CeCr2B6 (space group Immm) by r²SCAN => unscreened Drude plasma energy 2.85 eV, unscreened plasma energy (minimum over polarisation directions) 2.61 eV, ħω of the lowest plasmon 21.75 eV, absorptance averaged over the solar spectrum in the opaque limit 42 %, luminous transmittance of a 10 nm thick film 25 %, hyperbolic bandwidth 0.00 eV
trigonal ordered Cd₀.₅Zn₀.₅S₀.₂₅Te₀.₇₅ (space group P3m1) by GGA-PBEsol => minimum optical phonon frequency ω_min at the Γ point (imaginary modes negative) 22.93 cm^-1